[PBE0] rock salt CaO, under 15 GPa pressure: theoretical direct band gap = 6.798 eV; vs measured: CaO (NaCl type, Fm-3m) at ambient pressure: smallest direct gap 6.88 eV (single crystal, 2 K, direct gap at X point)